Computed values

BSe in No. 42 by r²SCAN+D3(BJ) => unit cell volume 262.5 Å³, number of formula units Z 8
TiZnRh₂ in No. 123 by DFT (PBE) => unit cell volume (Z = 1) 56.67 Å³, volume per atom 14.17 Å³
Cr₃Co in No. 223 by DFT (r2SCAN) => conventional cell volume 93.92 Å³, number of atoms in the cell 8
Na₃PS₄ in No. 31 by r²SCAN+D3(BJ) => unit cell volume 402.0 Å³, number of formula units Z 2, volume per atom 25.12 Å³
SrInAlO₄ in No. 1 by DFT (r2SCAN) => unit cell volume (Z = 4) 426.4 Å³
CoFeCrO₄ in No. 74 by r²SCAN+U => unit cell volume (28 atoms) 291.8 Å³, volume per atom 10.42 Å³
SrCd₂Sb₂ in No. 164 by DFT (PBEsol) => unit-cell volume (5 atoms) 148.7 Å³
CuHg₂BSe₄ in No. 82 by WC => conventional cell volume (16 atoms) 353.5 Å³
KAs in P212121 by DFT (r2SCAN) => unit-cell volume 501.1 Å³, number of atoms in the cell 16
Y₅P in No. 12 by DFT (r2SCAN) => volume of the unit cell 374.7 Å³, number of formula units Z 2
Na2Li2SSe in P4mm by PET-OMat-S (machine-learned potential) => unit cell volume (6 atoms) 114.3 Å³
BiSbTe3 in P21/m by r²SCAN+rVV10 => unit-cell volume 342.1 Å³, number of atoms in the cell 10